Calculated properties

compound & space group & method & result & measured \\
\hline
orthorhombic BaLaCuSeS2 & Cmcm & r²SCAN+rVV10 & energy offset between the first and second valence bands 0.02 eV & - \\
trigonal InAl2F9 & P321 & DFT (r2SCAN) & longitudinal e_max 0.33 C m⁻²; largest longitudinal piezoelectric modulus d 3.1 pC/N; largest shear component of the piezoelectric strain tensor 6.3 pC/N; abs(dh) 0.0 pC/N; maximum longitudinal piezoelectric voltage coefficient g33* 67.2 mV m/N; square of the maximum thickness-mode electromechanical coupling factor 4.3 % & - \\
tetragonal Sc2RuCu & P4/mmm & DFT (r2SCAN) & CIELAB lightness L* 74; CIELAB red-green coordinate a* 0.00; b* value 2; C* 2 & - \\
cubic PtAlSi & F-43m & DFT (r2SCAN) & average interband ε₂ between 800 and 2500 nm 11 & - \\
cubic ScMgRuPt & F-43m & DFT (r2SCAN) & reflectance at 450 nm 44 %; reflectance at 550 nm 47 %; reflectance at 633 nm 53 %; reflectance at 650 nm 56 % & - \\
triclinic C10H11ClN2O2S & P-1 & r²SCAN+rVV10 & E_hull 226 meV/atom; cohesive energy Ec 4.77 eV per atom; calculated density 1.55 g/cm^3 & - \\
cubic GeV4Se4S4 & F-43m & DFT (r2SCAN) & average net Bader charge per Ge atom 1.00 e; average net Bader charge per V atom 1.43 e; average net Bader charge per Se atom -0.74 e; average net Bader charge per S atom -0.94 e & - \\
tetragonal CaC2 & I4/mmm & r²SCAN shifted to the HSE06 gap & zero-frequency electronic refractive index 1.93; optical dielectric constant 3.74; index of refraction at 589 nm 1.99; long-wavelength birefringence 0.310; 589 nm birefringence 0.356; V-number 23 & refractive index = 1.75 (tetragonal, at 589 nm, 298 K), size of the birefringence = 0.05 (at 589 nm) \\